Calculated properties

r²SCAN run on Rh₂PdPt (P4mm) finished: average volume of rhodium atoms by Bader partitioning = 13.7 Å³, average volume of palladium atoms by Bader partitioning = 14.3 Å³, average volume of platinum atoms by Bader partitioning = 16.0 Å³
r2SCAN+rVV10 with HSE06 band edges run on Ag₃AsS₃ (112̄0) [R3c]/SrCN₂ (011̄2) [R3̄m] stack finished: valence band lineup (Ag₃AsS₃ measured from SrCN₂) = 1.06 eV, conduction band lineup (Ag₃AsS₃ measured from SrCN₂) = -1.58 eV
r²SCAN run on Cu2InGaS4 (I-42m) finished: calculated VBM–CBM gap = 0.6 eV
r²SCAN run on TiNb₁₁ (Cmmm) finished: DOS(EF) = 1.50 per eV per atom
HSE06 run on SrIn₅ (P6/mmm) (remark: doubtful: it includes the strain energy of another functional's geometry) finished: ΔHf = -0.2 eV per atom
r²SCAN run on Sr₃MgGe₂ (Ibam), at 300 K finished: intragranular κ_lat along the a axis (grain size 100 nm) = 1.2 W m⁻¹ K⁻¹, intragrain lattice thermal conductivity along b for a grain size of 100 nm = 1.1 W m⁻¹ K⁻¹, phonon thermal conductivity in the c direction inside one 100 nm grain = 1.3 W m⁻¹ K⁻¹
r²SCAN run on ScSeS (C2/m), at 300 K finished: lattice thermal conductivity κL in the a direction = 2.3 W m⁻¹ K⁻¹, LTC along the b-axis = 8.4 W m⁻¹ K⁻¹, κph ∥ c = 9.2 W m⁻¹ K⁻¹
r²SCAN run on SrNiGaGe2 (I-4m2) finished: per-atom electron population of the occupied Ge(4s) states = 1.4, band center ε_4s − EF of occupied Ge states = -9.13 eV, per-atom electron population of the occupied Ge(4p) states = 3.2, band center ε_4p − EF of occupied Ge states = -3.44 eV
r²SCAN run on La₂Ni₃Ga₅ (Ibam) finished: DOS(EF) = 0.47 per eV per atom
Boltzmann equation in the hybrid HSE06 run on X1-gadolinium oxyorthosilicate (remark: without scattering by spins) finished: highest-to-lowest directional ratio of lattice thermal conductivity κl at 300 K obtained by solving the BTE with HSE06 = 1.20, smallest principal value of the HSE06 BTE lattice thermal conductivity tensor at 300 K = 1.87 W m⁻¹ K⁻¹, orientation-averaged phonon thermal conductivity at 300 K calculated with the HSE06 hybrid functional = 2.06 W m⁻¹ K⁻¹ [expt.: thermal conductivity = 3 W/(m K) (monoclinic P, single crystal)]
r²SCAN run on GdScO₃ (gadolinium scandate) (R3̄c) finished: per-atom electron population of the occupied Gd(5d) states = 1.2, Gd 5d-band center vs. VBM (occupied states) = -2.40 eV, per-atom electron population of the occupied Gd(4f) states = 7.1, Gd 4f-band center vs. VBM (occupied states) = -2.82 eV, per-atom electron population of the occupied Sc(3d) states = 1.2, Sc 3d-band center vs. VBM (occupied states) = -2.52 eV
SevenNet-0 (machine-learned potential) run on InSnO₃ (P3̄1m) finished: bulk modulus = 65 GPa
HSE06 run on magnesium scandium selenide spinel, Hᵢ finished: (1-/1+) charge transition level above the VBM = 1.61 eV, (1-/1+) charge transition level below the CBM = 0.42 eV
r2SCAN+SOC run on In₂HfS₃ (P2₁/m) (remark: The undoped crystal's own electrons and holes change the coefficient by 10 μV/K or more up to 10¹⁹ per cm³ at 300 K, up to 10²⁰ at 600 K and up to 10²⁰ at 900 K, and the second set's often at heavier doping and lower temperature too. Those values, of which some even have their sign reversed, hang on the gap, and on giving electrons and holes the same relaxation time. r2SCAN usually makes a gap too narrow. HSE06 gives these bands a gap of 0.11 eV) finished: undoped Seebeck coefficient along the third-best conducting direction at 300 K = -80 μV K⁻¹, undoped Seebeck coefficient along the third-best conducting direction at 600 K = -73 μV K⁻¹, undoped Seebeck coefficient along the third-best conducting direction at 900 K = -82 μV K⁻¹
r²SCAN run on Ba(NH3)(BH4)2 (Pnma) finished: electron band mass = 2.10 m₀
r²SCAN run on Pd5InAl4 (P4/mmm) finished: spectral extent of optical hyperbolicity = 0.00 eV, average interband ε₂ between 800 and 2500 nm = 8.4
r²SCAN run on KH₂PO₄ (KDP) (Fdd2) finished: electron Fröhlich coupling constant = 3.17, polaron binding energy for electrons = 222 meV, polaron mass for electrons = 1.0 m₀, average LO phonon energy = 67 meV
r2SCAN+rVV10 run on La₆SbSe₃S₂ (C2/m) finished: Sb-site Vzz = 1.11 ×10²¹ V/m², η of the EFG at Sb = 0.15, unsigned quadrupole coupling constant (QCC) of Sb = 14.6 MHz, highest zero-field quadrupole resonance frequency of the Sb nuclei = 4.36 MHz, S-site Vzz = -0.63 ×10²¹ V/m², η of the EFG at S = 0.26
r2SCAN+rVV10 run on CsRb5Bi2 (P3m1) finished: electron band mass = 0.13 m₀
r²SCAN run on huntite-type terbium gallium borate finished: per-atom electron population of the occupied Tb(5d) states = 1.1, Tb 5d-band center vs. VBM (occupied states) = -3.15 eV, per-atom electron population of the occupied Ga(4s) states = 0.5, Ga 4s-band center vs. VBM (occupied states) = -6.63 eV, per-atom electron population of the occupied Ga(4p) states = 0.8, Ga 4p-band center vs. VBM (occupied states) = -4.47 eV
r2SCAN+rVV10 run on Cd₂MnI₅Cl (Cm) finished: maximum local spin moment = 4.523 Bohr magnetons
r²SCAN run on BaAsF₅ (Pbcm) finished: avg. on-site spring constant k of Ba = 105 N/m, avg. on-site spring constant k of As = 318 N/m, avg. on-site spring constant k of F = 95 N/m
r2SCAN+rVV10 with HSE06 band edges run on TiSnO₃ (I4/m), Va_{O}, site 8h at 0.05 0.76 0 (remark: further charges may be stable; By its imaginary polar vibration the perfect crystal would distort at 0 K, and these numbers are for the undistorted form) finished: zero-phonon energy for hole capture at a centre of charge +1 = 1.60 eV, reorganisation energy λ for hole capture by a centre of charge +1 = 0.75 eV, mean phonon energy ħω for hole capture at q = +1 = 67 meV, lower limit on the Huang–Rhys factor for hole capture by a center of charge +1 = 11.2, classical nonradiative hole-trapping barrier (defect charge +1 before capture) = 0.24 eV, photoluminescence peak energy for radiative recombination of a valence-band hole with the defect in charge state +1 = 0.85 eV
r2SCAN+rVV10 run on CaSn₄Se₅ (Immm) finished: calculated SOC-corrected minimum direct gap = 0.16 eV